According to DFT-r2SCAN, RbAcCr2O8 (P-3m1) has an electron mass (in the ab plane) of 2.5 m_e and an electron mass (along c) of 11 m_e.
At the r²SCAN+U level, MgInMoF6 (P-31c, No. 163) shows an electron mass (in the ab plane) of 0.89 m_e and an electron mass (along c) of 1.3 m_e.
According to DFT-r2SCAN, AgPbSF (P4/nmm) has an electron mass (in the ab plane) of 0.81 m_e and an electron mass (along c) of 1.4 m_e.
According to DFT-r2SCAN, TaVO5 (P4/n, No. 85) has an electron mass (in the ab plane) of 0.72 m_e and an electron mass (along c) of 13 m_e.
At the DFT-r2SCAN level, Cr2ZrO8 (Pmn2_1, No. 31) shows an electron mass (along a) of 1.9 m_e, an electron mass (along c) of 2.3 m_e and an electron mass (along b) of 4.7 m_e.
At the DFT-r2SCAN level, NaTl2TmF6 (C2/m, No. 12) shows an electron mass (normal to the bc plane) of 0.29 m_e, an electron mass (along b) of 0.77 m_e and an electron mass (along c) of 0.77 m_e.
According to DFT-r2SCAN, CsNaZn3O4 (Cm) has an electron mass (at 19° from the normal to the bc plane) of 0.35 m_e and an electron mass (across that direction) of 0.29 m_e.
At the DFT-r2SCAN level, Na4PdIn3O8 (C2/m) shows an electron mass (along a) of 1.1 m_e, an electron mass (along b) of 1.1 m_e and an electron mass (normal to the ab plane) of 29 m_e.
At the DFT-r2SCAN level, Tl2PtS2 (Pbam, No. 55) shows an electron mass (along c) of 0.25 m_e, an electron mass (along b) of 0.60 m_e and an electron mass (along a) of 0.74 m_e.
According to r²SCAN+rVV10, KCu2VBr8 (P-1, No. 2) has an electron mass (along a) of 0.93 m_e and an electron mass (at 11° from c) of 46 m_e.
According to r²SCAN+rVV10, Cs3AcBi2Se6 (C2/m) has an electron mass (at 9° from a) of 0.45 m_e, an electron mass (along b) of 0.59 m_e and an electron mass (at 9° from the normal to the ab plane) of 2.8 m_e.
According to r²SCAN+rVV10, NdPaSe4 (C2/m, No. 12) has an electron mass (along b) of 2.6 m_e and an electron mass (along c) of 3.8 m_e.
According to r²SCAN+rVV10, Cs2Sc2PaSe6 (C2/m) has an electron mass (at 6° from a) of 0.99 m_e, an electron mass (along b) of 1.4 m_e and an electron mass (at 6° from the normal to the ab plane) of 1.7 m_e.
According to r²SCAN+rVV10, Ag4TiSe4 (I-42m, No. 121) has an electron mass (in the ab plane) of 1.3 m_e and an electron mass (along c) of 4.2 m_e.
At the DFT-r2SCAN level, MgScVS4 (Imma) shows an electron mass (along c) of 0.95 m_e, an electron mass (along a) of 1.2 m_e and an electron mass (along b) of 1.5 m_e.
At the r²SCAN+rVV10 level, Ag(NH3)2F·2NH3 (Pnna, No. 52) shows an electron mass (along b) of 0.47 m_e, an electron mass (along a) of 0.75 m_e and an electron mass (along c) of 1.3 m_e.